crystal, space group, theory, unit cell volume (6 atoms) [Å³]
Al1 La1 Ni3 Zn1, "P2/m, no. 10", DFT (r2SCAN), 93.16